DFT results

According to r2SCAN+rVV10 with HSE06 band edges, tetragonal ZrO₂(100) grown on orthorhombic MgGeN₂(010) has a valence offset (film less substrate) of -1.92 eV and a conduction offset (film less substrate) of -0.40 eV. According to HISS, ordered In₀.₇₅Al₀.₂₅N in P-43m has a calculated band gap of 2.23 eV. According to r2SCAN+rVV10, FrCuNpTe3 in Cmcm has an energy above hull of 0.0 meV/atom, a density of 7.09 g/cm³ and a formation energy with spin-orbit coupling of -0.975 eV/atom. At the MACE-MPA-0 (machine-learned potential) level, a neutral vacant C site (VC) (site 1 of 3) in a sheet of CuB₂C₈N₈ (19-atom cell, μi = μi(pure element)) shows a defect formation energy of 1.58 eV. At the HSE level, Na2MnFeO4 in P2/m shows a sizes of the largest moments within atomic spheres (Fe) of 3.99 μB, a sizes of the largest moments within atomic spheres (Mn) of 3.36 μB and a sizes of the largest moments within atomic spheres (O) of 0.20 μB. According to r2SCAN+rVV10, CuLa₃GeSe₇ in P6₃ (remark: without LO-TO splitting) has a top optical phonon of 300 cm-1. According to HSE, sodium bismuth oxide (NaBiO₃) in P-31c has a calculated least direct gap of 2.73 eV and a calculated band gap with spin-orbit coupling of 2.70 eV. In experiments on NaBiO3 (R-3), the band gap is 2.53 eV. At the r2SCAN with spin–orbit coupling level, bismuth oxide (Bi₄O₇) in P-1 (remark: The undoped crystal's own electrons and holes change the coefficient by 10 μV/K or more up to 10¹⁸ per cm³ at 900 K, and the second set's often at heavier doping and lower temperature too. Those values hang on the gap, and on giving electrons and holes the same relaxation time. r2SCAN usually makes a gap too narrow. HSE06 gives these bands a gap of 2.14 eV) shows a undoped conductivity over relaxation time (900 K) of 0.0010 ×10¹⁸ per Ω m s. At the r²SCAN level, the Sc-Ni-Cu compound Sc₂NiCu₆ in C2/m shows a states at the Fermi level of 0.38 per eV per atom. According to r²SCAN, a (100)-oriented surface of titanium cobalt boride (Ti₂Co₆B) in Fm-3m (Co₄B termination above Co) has a work function of 4.96 eV. At the r²SCAN level, V6AuGa in C2/m shows a states at Fermi level with spin-orbit coupling of 0.77 per eV per atom. At the r2SCAN+U level, TlAlVF6 in Imma shows a mean electron mass of 1.60 m_e. At the r²SCAN level, Cu₂GeTe₂S in Imm2 shows an energy of formation of -0.17 eV/atom. At the r2SCAN+rVV10 level, C6ON4 in P21/c shows an electron density of states mass of 3.9 m_e, an effective density of conduction states at 300 K of 1.9e+20 per cm³, a distance to the next conduction band of 0.00 eV, a hole mass of 4.7 m_e, a hole density of states mass of 4.1 m_e and an effective density of valence states at 300 K of 2.1e+20 per cm³. According to r²SCAN, Li7OsO6 in P1 has a Curie Weiss temperature of -69 K. According to r²SCAN, copper gold gallium oxide (CuAuGa₂O₄) in P-6m2 has an elastic constant (C11) of 265 GPa, an elastic constant (C12) of 100 GPa, an elastic constant (C13) of 109 GPa, an elastic constant (C33) of 487 GPa and an elastic constant (C44) of 30.0 GPa.